Within r2SCAN+rVV10, ScAl4Bi4 (space group P1) is found to have a total spin moment per formula unit of 0.00 μB.
Within HSEsol, FeBaF4 (space group Cmc21, no. 36) is found to have a net magnetic moment of 0.00 μB/formula unit.